SevenNet-l3i5 (machine-learned potential) gives VWRuC [P-6m2, No. 187] a C44 of 45.13 GPa, a Poisson's ratio (Voigt–Reuss–Hill average) of 0.404, a polycrystalline P-wave velocity of 5.495 km/s, a vt (polycrystal) of 2.201 km/s and a ΘD (elastic) of 321.1 K.

r²SCAN with HSE06 band edges gives the point defect Dy_Hg in HgCdO₂ [C2/m, No. 12] (remark: The perfect crystal gains by a distortion that a defect or a carrier set off in the larger supercell, so it is probably unstable at 0 K, and these numbers are for the undistorted form; 4f levels left out) a (0/+) charge transition level above the VBM of 1.86 eV and a (0/+) charge transition level below the CBM of 0.07 eV.

DFT-r2SCAN predicts that Rh4Cu3 [I4/mmm] has a bare intraband plasma frequency ħω_p of 5.07 eV, a minimum principal-axis bare plasma energy ħω_p,min of 4.50 eV, a −ε1/ε2 at 633 nm of 0.66, a solar absorptance at zero transmittance of 25 %, a daylight transmittance of a 10 nm film of 14 % and a width of the hyperbolic region of 0.00 eV.

DFT-HSE06 predicts that the (010) wurtzite-kesterite Ag₂ZnSiS₄ surface (top layer S, then AgZnS, from the bulk band edges) has a surface ionization potential (IP) of 6.68 eV.

r²SCAN shifted to the HSE06 gap predicts that NdYCu2O4 [P-3m1] (remark: 4f levels left out) has a direct-transition absorption onset at α = 1 × 10⁴ cm⁻¹ of 3.95 eV, a calculated optical absorption onset relative to Eg of 0.10 eV, a direct-transition absorption onset at α = 10 × 10⁴ cm⁻¹ of 4.01 eV, an optical absorption coefficient for vertical transitions at a wavelength of 589 nm of 0.00 per μm and a limiting efficiency of a 0.5-micrometre-thick solar cell based on the direct absorption spectrum of 0.0 %.

DFT-r2SCAN gives Sr₂Ir₃Ga₉ [C2/c, No. 15] a Bader volume averaged over Sr sites of 16.9 Å^3, a Bader volume averaged over Ir sites of 23.5 Å^3 and a Bader volume averaged over Ga sites of 15.7 Å^3.

DFT-PBEsol gives OsP₄ [C222₁, No. 20] a V/N of 15.4 Å³/atom.

DFT-r2SCAN gives SrPd₂Au₁₀ [Fmmm, No. 69] a Fermi-level density of states of 0.29 per eV per atom.

r²SCAN+U predicts that CsSrPuBr₆ [P-31c, No. 163] has a magnitude of the Sr quadrupole coupling constant of 7.63 MHz, a highest nuclear quadrupole resonance frequency of strontium of 1.26 MHz, an EFG Vzz (Br) of 7.57 ×10²¹ V/m², a quadrupole asymmetry parameter for bromine of 0.85, a magnitude of the Br quadrupole coupling constant of 56.5 MHz and a highest nuclear quadrupole resonance frequency of bromine of 31.5 MHz.

DFT-r2SCAN predicts that the (102) Ti₂NbZn surface [P4/mmm, No. 123] has a work function of 4.16 eV.

HSEsol predicts that Ga3B2As5 [Imm2] has a V/N of 18.3 Å³/atom.

r²SCAN+rVV10 predicts that glassy Si₂₂.₂Zr₉.₅Al₇.₉O₃₀.₂N₃₀.₂ (remark: a learned potential made the glass; this method failed its lab check; its conductivities tend to be low) has an Allen–Feldman thermal conductivity κAF at T = 100 K of 0.422 W/m-K, an Allen–Feldman thermal conductivity κAF at T = 150 K of 0.637 W/m-K, an Allen–Feldman thermal conductivity κAF at T = 200 K of 0.798 W/m-K, an Allen–Feldman thermal conductivity κAF at T = 250 K of 0.919 W/m-K, an Allen–Feldman thermal conductivity κAF at T = 400 K of 1.13 W/m-K and an Allen–Feldman thermal conductivity κAF at T = 500 K of 1.21 W/m-K.

DFT-r2SCAN predicts that Ba₂EuNbO₆ [C2/c, No. 15] has a me* at 7° from [101] of 8.1 m_e, an electron m* (∥ b) of 8.8 m_e and a me* at 6° from [10−1] of 11 m_e.

DFT-r2SCAN predicts that Rb2K2IrO4 [C2/m] has an E_above_hull of 7 meV per atom, a cohesive energy (E_coh) of 3.77 eV atom⁻¹, a mass density of 4.59 g/cm³ and a formation energy per atom including spin-orbit coupling of -1.367 eV atom⁻¹.

DFT-r2SCAN gives the (11-1) LaTaO₄ surface [C2/c, No. 15] (top layer O, then La, from the bulk band edges) a surface ionization potential (IP) of 5.49 eV.

DFT-HSE06 gives Y₂CoPtO₆ [P2₁/c, No. 14] a calculated direct gap Eg^dir of 3.58 eV and a calculated band gap with SOC of 3.44 eV.

DFT-r2SCAN predicts that the (100) Sr₂Au₄GaSi₃ surface [P-4m2, No. 115] (top layer SrAu₂GaSi, then SrAu₂Si₂) has a work function of 3.92 eV.

r²SCAN+rVV10 gives the R-3m Ba₃As₂O₈(0001)/Pnma lanthanum borate (011) interface a work of separation (WoS) of 1.08 J/m², a shortest interatomic distance across the interface of 2.46 Å and an interface dipole (ID) of -0.19 eV.

DFT-r2SCAN predicts that BaCuTe₂O₇ [Ama2, No. 40] has a hydrostatic pressure coefficient of the energy gap of 11.4 meV/GPa, a calculated volume deformation potential of the band gap aV of -0.91 eV, a calculated aV (lowest direct gap) of -1.11 eV, a slope of ln(magnetic moment) vs. ln(volume) of 0.00 and a hydrostatic bulk modulus of 79.5 GPa.

DFT-r2SCAN gives NiHf2N2 [P-3m1] a net spin moment of 0.00 μ_B/atom.

DFT-HSE06 gives ZrGa₂Al [P4/mmm, No. 123] a calculated band gap of 0.00 eV.

r²SCAN+rVV10 predicts that La₂CoGaSb [P4/mmm, No. 123] has a La 5d electron count per atom (filled states) of 2.2, a La 5d-band center vs. EF (occupied states) of -2.58 eV, a La 4f electron count per atom (filled states) of 0.3, a La 4f-band center vs. EF (occupied states) of -1.68 eV, a Co 3d electron count per atom (filled states) of 7.9 and a Co 3d-band center vs. EF (occupied states) of -2.15 eV.

DFT-PBEsol gives Ga7AlTe2Se6 [P3m1] a calculated minimum direct band gap of 0.674 eV.

DFT-r2SCAN predicts that Bi6MgO4(AsO4)4 [P-1] has a hole mass 10° off [111] of 3.1 m_e, a hole mass 20° off [1−11] of 5.2 m_e and a hole mass 19° off [10−1] of 11 m_e.